DFT results

formula  space group  case  method  result  experimental value
Li4P2S6  P-3m1  N on S's site, site 6i at 0.44 0.56 0.75, in the growth that favours it most  r²SCAN with HSE06 band edges  formation energy at the VBM for charge state +2 2.49 eV; formation energy at the VBM for charge state +1 2.53 eV; formation energy at the VBM for charge state 0 2.59 eV; formation energy at the VBM for charge state -1 3.34 eV  -
IOPu  P4/nmm  -  r²SCAN+rVV10  density ρ 8.64 g cm⁻³  density 8.46 g/cm³ (tetragonal, 293 K)